Computed values

r2SCAN meta-GGA predicts that ScRuIr2B (P4/mmm, no. 123) has a volume-normalised absorption cross-section of a small spherical particle in water over 400–700 nm of 6.6 μm²/μm³ and a volume-normalised absorption cross-section of a small spherical particle in water over 700–1350 nm of 5.2 μm²/μm³.
r2SCAN meta-GGA gives RuRhCuGe (F-43m, no. 216) a volume-normalised absorption cross-section of a small spherical particle in water over 400–700 nm of 17 μm²/μm³ and a volume-normalised absorption cross-section of a small spherical particle in water over 700–1350 nm of 7.0 μm²/μm³.
r2SCAN meta-GGA predicts that Cu3Ag (C2/m, no. 12) has a volume-normalised absorption cross-section of a small spherical particle in water over 400–700 nm of 31 μm²/μm³ and a volume-normalised absorption cross-section of a small spherical particle in water over 700–1350 nm of 0.79 μm²/μm³.
r2SCAN+rVV10 predicts that Ba3Cu2Zn2As4 (P-3m1) has a volume-normalised absorption cross-section of a small spherical particle in water over 400–700 nm of 11 μm²/μm³ and a volume-normalised absorption cross-section of a small spherical particle in water over 700–1350 nm of 0.96 μm²/μm³.
r2SCAN meta-GGA predicts that LaScAg2 (P4/mmm, no. 123) has a volume-normalised absorption cross-section of a small spherical particle in water over 400–700 nm of 25 μm²/μm³ and a volume-normalised absorption cross-section of a small spherical particle in water over 700–1350 nm of 7.3 μm²/μm³.
r2SCAN meta-GGA predicts that La2Zn5Al (Cmcm, no. 63) has a volume-normalised absorption cross-section of a small spherical particle in water over 400–700 nm of 16 μm²/μm³ and a volume-normalised absorption cross-section of a small spherical particle in water over 700–1350 nm of 5.3 μm²/μm³.
r2SCAN meta-GGA gives LaPt4Ga (Cmmm, no. 65) a volume-normalised absorption cross-section of a small spherical particle in water over 400–700 nm of 17 μm²/μm³ and a volume-normalised absorption cross-section of a small spherical particle in water over 700–1350 nm of 4.8 μm²/μm³.
r2SCAN meta-GGA gives V3Mn2Rh (P4/mmm, no. 123) a volume-normalised absorption cross-section of a small spherical particle in water over 400–700 nm of 12 μm²/μm³ and a volume-normalised absorption cross-section of a small spherical particle in water over 700–1350 nm of 4.9 μm²/μm³.
r2SCAN meta-GGA gives CaScNi2Al4 (Amm2, no. 38) a volume-normalised absorption cross-section of a small spherical particle in water over 400–700 nm of 17 μm²/μm³ and a volume-normalised absorption cross-section of a small spherical particle in water over 700–1350 nm of 6.5 μm²/μm³.
r2SCAN meta-GGA gives La2NiPt (P21/m, no. 11) a volume-normalised absorption cross-section of a small spherical particle in water over 400–700 nm of 18 μm²/μm³ and a volume-normalised absorption cross-section of a small spherical particle in water over 700–1350 nm of 6.4 μm²/μm³.
r2SCAN meta-GGA gives Pd6ScO8 (Fm-3m, no. 225) a volume-normalised absorption cross-section of a small spherical particle in water over 400–700 nm of 8.9 μm²/μm³ and a volume-normalised absorption cross-section of a small spherical particle in water over 700–1350 nm of 1.1 μm²/μm³.
r2SCAN meta-GGA predicts that Cu2Au3Zn (Cmmm, no. 65) has a volume-normalised absorption cross-section of a small spherical particle in water over 400–700 nm of 31 μm²/μm³ and a volume-normalised absorption cross-section of a small spherical particle in water over 700–1350 nm of 0.66 μm²/μm³.
r2SCAN meta-GGA gives BaGeSi (Pmmm, no. 47) a volume-normalised absorption cross-section of a small spherical particle in water over 400–700 nm of 11 μm²/μm³ and a volume-normalised absorption cross-section of a small spherical particle in water over 700–1350 nm of 11 μm²/μm³.
r2SCAN meta-GGA predicts that SrAu3Ga4 (P4/mmm) has a volume-normalised absorption cross-section of a small spherical particle in water over 400–700 nm of 17 μm²/μm³ and a volume-normalised absorption cross-section of a small spherical particle in water over 700–1350 nm of 3.7 μm²/μm³.
r2SCAN meta-GGA gives V3Ru (Cmcm, no. 63) a volume-normalised absorption cross-section of a small spherical particle in water over 400–700 nm of 8.8 μm²/μm³ and a volume-normalised absorption cross-section of a small spherical particle in water over 700–1350 nm of 3.2 μm²/μm³.
r2SCAN meta-GGA predicts that Pd2CuAl (I4/mmm, no. 139) has a volume-normalised absorption cross-section of a small spherical particle in water over 400–700 nm of 24 μm²/μm³ and a volume-normalised absorption cross-section of a small spherical particle in water over 700–1350 nm of 5.3 μm²/μm³.